Computed values

Q: What does r2SCAN give for Fe4Ge3 (space group Cmcm)?
A: The volume of the conventional unit cell (Z = 4) is 393.7 Å³.

Task: estimate the PET-OMat-S (machine-learned potential) result for orthorhombic Co₂C (space group #58).
Answer: volume of the conventional unit cell 54.79 Å³ and number of atoms in the cell 6

Q: What does PET-OMat-S (machine-learned potential) give for tetragonal MgZn₅Sb₄ (space group #111)?
A: The volume of the conventional unit cell is 267.4 Å³ and the number of formula units Z is 1.

Task: estimate the PBEsol result for Mo5Ru (space group P4/mmm).
Answer: volume of the conventional unit cell (Z = 1) 90.49 Å³

Q: What does PBEsol give for monoclinic In₂AlGaAs₃Sb (space group #6)?
A: The volume of the conventional unit cell is 214.0 Å³ and the number of formula units Z is 1.

Q: What does r2SCAN+rVV10 give for NaScH4 (space group P4/mmm)?
A: The volume of the conventional unit cell is 62.28 Å³ and the number of formula units Z is 1.

Q: What does r2SCAN+rVV10 give for CsSbP2S6 (space group P21)?
A: The volume of the conventional unit cell (20 atoms) is 532.6 Å³.

Q: What does PET-MAD-S 1.6 (machine-learned potential) give for orthorhombic ZrSi₃C₂Ge₂ (space group #25)?
A: The volume of the conventional unit cell is 128.7 Å³ and the number of formula units Z is 1.

Task: estimate the PBEsol result for tetragonal AgCuIn₂Se₄ (space group #121).
Answer: volume of the conventional unit cell 410.2 Å³, number of formula units Z 2 and volume per atom 25.64 Å³

Q: What does r2SCAN give for monoclinic Hf₂V₂WMo (space group #12)?
A: The volume of the conventional unit cell is 204.3 Å³, the number of atoms in the cell is 12 and the volume per atom is 17.03 Å³.

Task: estimate the r2SCAN result for orthorhombic Y₆Rh₂Ag (space group #71).
Answer: volume of the conventional unit cell 926.3 Å³ and number of atoms in the cell 36

Task: estimate the SCAN+rVV10 result for CO2 (space group P42/mnm).
Answer: volume of the conventional unit cell 77.35 Å³ and number of atoms in the cell 6

Task: estimate the SevenNet-l3i5+D3(BJ) (machine-learned potential) result for monoclinic Zr₂SOH₂Br₂ (space group #6).
Answer: volume of the conventional unit cell (Z = 1) 141.8 Å³

Q: What does PBEsol give for tetragonal LaY₂TiO (space group #123)?
A: The volume of the conventional unit cell (5 atoms) is 110.0 Å³.

Task: estimate the PBE result for trigonal HfZr₃Al₄N₈ (space group #164).
Answer: volume of the conventional unit cell (16 atoms) 169.1 Å³ and volume per atom 10.57 Å³

Q: What does EAM (force field) give for orthorhombic Co₅Ni₃Pt₂ (space group #38)?
A: The volume of the conventional unit cell is 230.3 Å³ and the number of formula units Z is 2.

Task: estimate the PBEsol result for K4SnS4 (space group P-43m).
Answer: volume of the conventional unit cell 268.3 Å³, number of atoms in the cell 9 and volume per atom 29.81 Å³

Q: What does r2SCAN give for monoclinic BaTa₃GaN (space group #4)?
A: The volume of the conventional unit cell (72 atoms) is 1583 Å³ and the volume per atom is 21.98 Å³.

Task: estimate the HSE06 result for cubic CaAg₂In (space group #225).
Answer: volume of the conventional unit cell 352.7 Å³, number of atoms in the cell 16 and volume per atom 22.05 Å³

Q: What does r2SCAN+rVV10 give for hexagonal CuNbSe₂ (space group #186)?
A: The volume of the conventional unit cell (8 atoms) is 149.0 Å³.

Q: What does r2SCAN give for tetragonal HfPtNi₂ (space group #123)?
A: The volume of the conventional unit cell (Z = 1) is 55.36 Å³.

Task: estimate the PET-OMAD-S (machine-learned potential) result for tetragonal HfTaMo₂ (space group #123).
Answer: volume of the conventional unit cell (4 atoms) 68.03 Å³ and volume per atom 17.01 Å³

Q: What does SevenNet-l3i5 (machine-learned potential) give for HfZr3Se8 (space group Pmmm)?
A: The volume of the conventional unit cell is 283.0 Å³ and the number of atoms in the cell is 12.

Task: estimate the vdW-DF3-opt2 result for cubic perovskite TlMnCl3 (space group Pm-3m).
Answer: volume of the conventional unit cell (Z = 1) 121.4 Å³ and volume per atom 24.29 Å³